First-principles data

Au₃Ga₂ (space group No. 213)
functional: DFT-r2SCAN
magnetic moment per formula unit: 0.00 μB